Within PBEsol+DMFT, Z-phase TaCrN(101) surface (11.1 Å thick film) is found to have a Sommerfeld coefficient γ of 4.062 mJ/(mol K²). Ag1 Mg1 Pd1 Zr1 (#216) was studied in r2SCAN, where its lowest Γ-point phonon frequency excluding acoustic modes (imaginary reported as negative) equals 79.19 cm^-1, its directionally averaged linear coefficient of thermal expansion (CTE) at room temperature equals 12.68 10⁻⁶/K, its Grüneisen parameter at room temperature equals 1.974, its molar heat capacity at constant pressure and 300 K equals 99.40 J/(mol K) and its entropy at 298.15 K equals 158.76 J/(mol K). La4 Rh1 Ru2 (#43) was studied in r2SCAN, where its E_above_hull equals 77 meV per atom, its energy of cohesion equals 5.18 eV atom⁻¹, its density of states at the Fermi level equals 0.74 per eV per atom, its bare Sommerfeld coefficient equals 12.25 mJ/(mol K²) and its mass per unit volume equals 7.92 g/cm3. amorphous (Bi2O3)0.46(PbO)0.35(ZnO)0.19 was studied in r2SCAN+rVV10 (remark: a learned potential made the glass; the cells have voids), where its S_vib at room temperature equals 3.72 k_B per atom and its zero-point vibrational energy equals 47.2 meV per atom. B4 Ta1 Y1 (#191) was studied in r2SCAN, harmonic, at constant volume, where its constant-volume heat capacity at 298 K (r2SCAN, harmonic approximation) equals 97.8 J/(mol K). Cu1 Rb1 S1 Se2 Ti1 (#63) was studied in r2SCAN, where its E_above_hull equals 36 meV per atom, its energy of cohesion equals 4.08 eV atom⁻¹, its density of states at the Fermi level equals 0.09 per eV per atom, its bare Sommerfeld coefficient equals 1.26 mJ/(mol K²) and its mass per unit volume equals 4.70 g/cm3. Nb6 Ta5 Ti1 (#71) was studied in r2SCAN, where its E_above_hull equals 26 meV per atom, its energy of cohesion equals 6.90 eV atom⁻¹, its density of states at the Fermi level equals 1.47 per eV per atom, its bare Sommerfeld coefficient equals 41.8 mJ/(mol K²), its mass per unit volume equals 11.64 g/cm3 and its SOC-corrected formation energy equals 0.018 eV atom⁻¹. Al4 Cu1 Ni1 Rh6 (#139) (biaxial ε∥ = -1.2%, (001) plane) was studied in PBEsol+DMFT, where its Sommerfeld coefficient γ equals 30.49 mJ/(mol K²). Sn1 Te1 (#160) was studied in r2SCAN+rVV10, where its vib. entropy (50 K) equals 21.6 J/(mol K), its vib. entropy (100 K) equals 49.0 J/(mol K), its vib. entropy (200 K) equals 81.4 J/(mol K), its vib. entropy (298 K) equals 101.0 J/(mol K), its vib. entropy (600 K) equals 135.6 J/(mol K) and its vib. entropy (1000 K) equals 161.0 J/(mol K). In experiments on Sn1 Te1 (cubic, Fm-3m), the standard entropy is 103 J/(mol K). Al2 Ga1 Zn1 (#123) was studied in r2SCAN, where its E_above_hull equals 71 meV per atom, its energy of cohesion equals 2.80 eV atom⁻¹, its density of states at the Fermi level equals 0.34 per eV per atom, its bare Sommerfeld coefficient equals 3.20 mJ/(mol K²) and its mass per unit volume equals 4.95 g/cm3. Within r2SCAN, Al4 Sr1 Zn2 (#65) is found to have an E_above_hull of 43 meV per atom, an energy of cohesion of 2.93 eV atom⁻¹, a density of states at the Fermi level of 0.29 per eV per atom, a bare Sommerfeld coefficient of 4.83 mJ/(mol K²) and a mass per unit volume of 4.04 g/cm3. Within r2SCAN, Ce2 N3 Os1 (#71) is found to have an E_above_hull of 0.0 meV per atom, an energy of cohesion of 6.34 eV atom⁻¹, a density of states at the Fermi level of 0.59 per eV per atom, a bare Sommerfeld coefficient of 8.40 mJ/(mol K²), a mass per unit volume of 10.09 g/cm3 and a SOC-corrected formation energy of -1.272 eV atom⁻¹. Cl8 H2 Na1 Tc1 (#12) was studied in r2SCAN+rVV10, where its E_above_hull equals 34 meV per atom, its energy of cohesion equals 2.91 eV atom⁻¹, its density of states at the Fermi level equals 0.31 per eV per atom, its bare Sommerfeld coefficient equals 8.8 mJ/(mol K²) and its mass per unit volume equals 2.53 g/cm3. Ba4 Zn3 (#166) was studied in r2SCAN, where its E_above_hull equals 57 meV per atom, its energy of cohesion equals 1.91 eV atom⁻¹, its density of states at the Fermi level equals 0.98 per eV per atom, its bare Sommerfeld coefficient equals 16.17 mJ/(mol K²) and its mass per unit volume equals 4.54 g/cm3. Au3In2 alloyed with Pd at 6 of 12 Au positions was studied in r2SCAN, where its volume change on formation from the elements equals -2.01 %, its enthalpy of formation equals -0.385 eV/atom and its decomposition energy (compound minus competing phases) equals 0.018 eV/atom. Within r2SCAN+rVV10, Al1 Bi2 Ga1 (#160) is found to have a molar heat capacity at constant volume at 50 K of 43.2 J/(mol K), a molar heat capacity at constant volume at 100 K of 68.8 J/(mol K), a molar heat capacity at constant volume at 200 K of 88.8 J/(mol K), a molar heat capacity at constant volume at 298 K of 94.4 J/(mol K), a molar heat capacity at constant volume at 600 K of 98.4 J/(mol K) and a molar heat capacity at constant volume at 1000 K of 99.2 J/(mol K). Al5 Co2 Ni2 Ru1(110) surface (#99) (4.1 Å thick film) was studied in PBEsol+DMFT, where its Sommerfeld coefficient γ equals 45.65 mJ/(mol K²). Ca1 S1 Se1 Sr1 (#160) was studied in r2SCAN+rVV10, where its molar heat capacity at constant volume at 50 K equals 28.0 J/(mol K), its molar heat capacity at constant volume at 100 K equals 65.6 J/(mol K), its molar heat capacity at constant volume at 200 K equals 88.8 J/(mol K), its molar heat capacity at constant volume at 298 K equals 94.4 J/(mol K), its molar heat capacity at constant volume at 600 K equals 98.4 J/(mol K) and its molar heat capacity at constant volume at 1000 K equals 99.2 J/(mol K). ZrNiAl-type GdPdAl(10-10) surface (12.4 Å thick film) was studied in PBEsol+DMFT, where its Sommerfeld coefficient γ equals 5.067 mJ/(mol K²). Within r2SCAN, Mg5 Sn2 (#63) is found to have an E_above_hull of 85 meV per atom, an energy of cohesion of 2.29 eV atom⁻¹, a density of states at the Fermi level of 0.35 per eV per atom, a bare Sommerfeld coefficient of 5.88 mJ/(mol K²), a mass per unit volume of 3.58 g/cm3 and a SOC-corrected formation energy of -0.139 eV atom⁻¹. Al1 Mo1 Ni2 (#123) (+4.5% [110]/[001] shear strain) was studied in PBEsol+DMFT, where its Sommerfeld coefficient γ equals 9.572 mJ/(mol K²). Within r2SCAN+rVV10, Bi2 La6 Se1 Te3 (#12) is found to have an E_above_hull of 18 meV per atom, an energy of cohesion of 5.12 eV atom⁻¹, a density of states at the Fermi level of 0.43 per eV per atom, a bare Sommerfeld coefficient of 12.2 mJ/(mol K²), a mass per unit volume of 7.04 g/cm3 and a SOC-corrected formation energy of -1.726 eV atom⁻¹. hexagonal TaB2 was studied in r2SCAN, where its vib. entropy (50 K) equals 3.3 J/(mol K), its vib. entropy (100 K) equals 13.2 J/(mol K), its vib. entropy (200 K) equals 31.8 J/(mol K), its vib. entropy (298 K) equals 48.6 J/(mol K), its vib. entropy (600 K) equals 89.7 J/(mol K) and its vib. entropy (1000 K) equals 125.1 J/(mol K). In experiments on it, the standard entropy is 44.4 J/(mol K) (298 K). Within r2SCAN+rVV10, Ag2 Si1 Te3 (#44) is found to have an E_above_hull of 40 meV per atom, an energy of cohesion of 3.16 eV atom⁻¹, a density of states at the Fermi level of 0.12 per eV per atom, a bare Sommerfeld coefficient of 1.74 mJ/(mol K²), a mass per unit volume of 5.79 g/cm3 and a SOC-corrected formation energy of -0.038 eV atom⁻¹.